First-principles data

formula  space group  case  functional  result
cubic perovskite NiTlF₃  -  +2% biaxial strain in the (110) plane  MACE-MPA-0 (machine-learned potential)  energy difference ΔE with respect to the unstrained lattice 4.266 meV atom⁻¹; average in-plane stress (tensile positive) 2.348 GPa
Cu2ZnSnS4  I-4  -1.2% uniaxial strain along [110]  vdW-DF2  energy difference ΔE with respect to the unstrained lattice 0.687 meV atom⁻¹; stress along the uniaxial loading direction (positive for tension) -0.818 GPa